1. Y2Cu3Si in Fmmm: r²SCAN E_hull 42 meV/atom, crystal binding energy relative to isolated atoms 4.55 eV per atom, D(EF) 0.65 per eV per atom, band value of the electronic specific heat coefficient 9.18 mJ/(mol K²), density 5.96 g/cm^3
2. orthorhombic lanthanum rhodium nitride LaRhN3 in Cmmm, #65: r²SCAN E_hull 51 meV/atom, crystal binding energy relative to isolated atoms 5.36 eV per atom, D(EF) 0.19 per eV per atom, band value of the electronic specific heat coefficient 2.20 mJ/(mol K²), density 6.72 g/cm^3
3. tetragonal intermetallic MgPd in P4/mmm, #123: r²SCAN E_hull 0.0 meV/atom, crystal binding energy relative to isolated atoms 3.62 eV per atom, D(EF) 0.34 per eV per atom, band value of the electronic specific heat coefficient 1.58 mJ/(mol K²), density 6.92 g/cm^3
4. orthorhombic lanthanum manganese nickel silicide La2MnNiSi4 in Amm2, #38: r²SCAN E_hull 42 meV/atom, crystal binding energy relative to isolated atoms 5.00 eV per atom, D(EF) 0.42 per eV per atom, band value of the electronic specific heat coefficient 7.92 mJ/(mol K²), density 5.56 g/cm^3
5. Zr3Co2RhGa3 in P-62m: r²SCAN E_hull 7 meV/atom, crystal binding energy relative to isolated atoms 5.14 eV per atom, D(EF) 0.61 per eV per atom, band value of the electronic specific heat coefficient 12.96 mJ/(mol K²), density 8.11 g/cm^3
6. orthorhombic intermetallic LaPdZn2Al in Imm2, #44: r²SCAN E_hull 57 meV/atom, crystal binding energy relative to isolated atoms 3.50 eV per atom, D(EF) 0.69 per eV per atom, band value of the electronic specific heat coefficient 8.10 mJ/(mol K²), density 6.79 g/cm^3
7. SrMg10Ag2 in Fmmm: r²SCAN E_hull 23 meV/atom, crystal binding energy relative to isolated atoms 1.99 eV per atom, D(EF) 0.60 per eV per atom, band value of the electronic specific heat coefficient 18.3 mJ/(mol K²), density 3.01 g/cm^3
8. monoclinic intermetallic Fe2CoNi8 in C2/m, #12: r²SCAN E_hull 51 meV/atom, crystal binding energy relative to isolated atoms 4.71 eV per atom, D(EF) 0.76 per eV per atom, band value of the electronic specific heat coefficient 19.7 mJ/(mol K²), density 8.96 g/cm^3
9. tetragonal intermetallic Mg4NiZn3 in P4/mmm, #123: r²SCAN E_hull 104 meV/atom, crystal binding energy relative to isolated atoms 2.07 eV per atom, D(EF) 0.33 per eV per atom, band value of the electronic specific heat coefficient 6.32 mJ/(mol K²), density 4.47 g/cm^3
10. orthorhombic intermetallic IrInSn2 in Cmcm, #63: r²SCAN E_hull 129 meV/atom, crystal binding energy relative to isolated atoms 4.17 eV per atom, D(EF) 0.30 per eV per atom, band value of the electronic specific heat coefficient 2.84 mJ/(mol K²), density 10.51 g/cm^3, heat of formation with spin-orbit effects included -0.148 eV per atom
11. Pd5BiAs in P4/mmm: r²SCAN E_hull 2 meV/atom, crystal binding energy relative to isolated atoms 3.99 eV per atom, D(EF) 0.65 per eV per atom, band value of the electronic specific heat coefficient 10.71 mJ/(mol K²), density 11.35 g/cm^3, heat of formation with spin-orbit effects included -0.293 eV per atom
12. Y3IrAl3Si2 in P-62m: r²SCAN E_hull 0.0 meV/atom, crystal binding energy relative to isolated atoms 5.33 eV per atom, D(EF) 0.24 per eV per atom, band value of the electronic specific heat coefficient 5.13 mJ/(mol K²), density 5.69 g/cm^3, heat of formation with spin-orbit effects included -0.930 eV per atom
13. monoclinic intermetallic Ca3Zn3Ga in C2/m, #12: r²SCAN E_hull 25 meV/atom, crystal binding energy relative to isolated atoms 2.27 eV per atom, D(EF) 0.57 per eV per atom, band value of the electronic specific heat coefficient 9.38 mJ/(mol K²), density 3.84 g/cm^3
14. orthorhombic intermetallic Mg2RhBi5 in Cmcm, #63: r²SCAN+rVV10 E_hull 104 meV/atom, crystal binding energy relative to isolated atoms 2.89 eV per atom, D(EF) 0.42 per eV per atom, band value of the electronic specific heat coefficient 7.92 mJ/(mol K²), density 9.06 g/cm^3, heat of formation with spin-orbit effects included -0.092 eV per atom
15. triclinic silver gold antimonide Ag5Au4Sb in P-1, #2: r²SCAN E_hull 49 meV/atom, crystal binding energy relative to isolated atoms 3.08 eV per atom, D(EF) 0.24 per eV per atom, band value of the electronic specific heat coefficient 5.8 mJ/(mol K²), density 13.27 g/cm^3, heat of formation with spin-orbit effects included -0.015 eV per atom
16. rhombohedral intermetallic Ca2Cu5Au12 in R-3m, #166: r²SCAN E_hull 44 meV/atom, crystal binding energy relative to isolated atoms 3.67 eV per atom, D(EF) 0.30 per eV per atom, band value of the electronic specific heat coefficient 13.3 mJ/(mol K²), density 13.55 g/cm^3, heat of formation with spin-orbit effects included -0.274 eV per atom
17. cubic intermetallic Li3Au in Fm-3m, #225: r²SCAN E_hull 0.0 meV/atom, crystal binding energy relative to isolated atoms 2.43 eV per atom, D(EF) 0.30 per eV per atom, band value of the electronic specific heat coefficient 2.84 mJ/(mol K²), density 5.91 g/cm^3, heat of formation with spin-orbit effects included -0.397 eV per atom
18. triclinic iridium vanadium selenide IrV2Se6 in P-1, #2: r²SCAN+rVV10 E_hull 40 meV/atom, crystal binding energy relative to isolated atoms 4.42 eV per atom, D(EF) 0.27 per eV per atom, band value of the electronic specific heat coefficient 5.67 mJ/(mol K²), density 6.80 g/cm^3, heat of formation with spin-orbit effects included -0.678 eV per atom
19. orthorhombic intermetallic ZrTaAl2 in Pnma, #62: r²SCAN E_hull 113 meV/atom, crystal binding energy relative to isolated atoms 5.57 eV per atom, D(EF) 0.41 per eV per atom, band value of the electronic specific heat coefficient 3.84 mJ/(mol K²), density 7.41 g/cm^3, heat of formation with spin-orbit effects included -0.365 eV per atom
20. orthorhombic intermetallic La2YRu in Pnma, #62: r²SCAN E_hull 50 meV/atom, crystal binding energy relative to isolated atoms 4.80 eV per atom, D(EF) 0.98 per eV per atom, band value of the electronic specific heat coefficient 9.28 mJ/(mol K²), density 6.58 g/cm^3
21. Ag6ZnIn in P4/mmm: r²SCAN E_hull 18 meV/atom, crystal binding energy relative to isolated atoms 2.66 eV per atom, D(EF) 0.27 per eV per atom, band value of the electronic specific heat coefficient 5.20 mJ/(mol K²), density 9.85 g/cm^3
22. orthorhombic intermetallic SmCo2Al8 in Pbam, #55: r²SCAN E_hull 0.0 meV/atom, D(EF) 0.36 per eV per atom, band value of the electronic specific heat coefficient 9.3 mJ/(mol K²), density 4.60 g/cm^3
23. cubic intermetallic YScAl2 in Fm-3m, #225: r²SCAN E_hull 53 meV/atom, crystal binding energy relative to isolated atoms 4.26 eV per atom, D(EF) 0.32 per eV per atom, band value of the electronic specific heat coefficient 3.04 mJ/(mol K²), density 3.67 g/cm^3
24. tetragonal intermetallic Y4Al in I4/m, #87: r²SCAN E_hull 36 meV/atom, crystal binding energy relative to isolated atoms 4.18 eV per atom, D(EF) 0.76 per eV per atom, band value of the electronic specific heat coefficient 8.90 mJ/(mol K²), density 4.25 g/cm^3